| Crystal | Space group | Theory | Result |
|---|---|---|---|
| anti-CdI2-type Ag2F | - | PBE+SOC | unit-cell volume (Z = 1) 46.15 Å³ |
| Na2LiBa4AgTe4F4 | P222, #16 | r²SCAN+rVV10 | conventional cell volume 411.7 Å³; number of atoms in the cell 16 |
| KTaSiO5 | C2/c, #15 | r2SCAN | unit cell volume (Z = 4) 417.0 Å³ |
| TaSbS5 | I4mm, #107 | PBE | unit cell volume 484.5 Å³; number of formula units Z 2 |
| Li2HgBr2I2 | P1, #1 | PBEsol | cell volume V 223.2 Å³; number of formula units Z 1 |
| Na7O2I3 | Cmmm | r²SCAN+rVV10 | cell volume 558.0 Å³; number of formula units Z 2 |
| SnGe3S8 | C2/m, #12 | HSE06+D3(BJ) | unit-cell volume (24 atoms) 468.0 Å³; volume per atom 19.50 Å³ |
| Gd3SbO7 | Cmcm, #63 | PBEsol | unit cell volume 596.3 Å³; number of atoms in the cell 44; volume per atom 13.55 Å³ |
| Re3Si | Pm-3n | r2SCAN | volume of the unit cell (8 atoms) 113.2 Å³ |
| orthorhombic BeSiN2 | - | vdW-DF3-opt2 | cell volume (Z = 4) 134.4 Å³; volume per atom 8.400 Å³ |
| La3ZnN3 | P4/mmm | PBEsol | volume of the unit cell 123.3 Å³; number of formula units Z 1 |
| Ti2BN | Cmcm, #63 | r2SCAN | unit-cell volume 161.5 Å³; number of atoms in the cell 16 |
| CaPd6Au6 | Immm, #71 | r2SCAN | unit-cell volume 457.9 Å³; number of formula units Z 2; volume per atom 17.61 Å³ |
| beta-MnSe | - | r2SCAN | cell volume (Z = 4) 199.3 Å³ |
| AgIn2AlF6 | Fm-3m, #225 | r2SCAN | unit cell volume (40 atoms) 610.4 Å³; volume per atom 15.26 Å³ |
| beta-RuP4 | - | PBEsol | unit cell volume (Z = 3) 229.8 Å³ |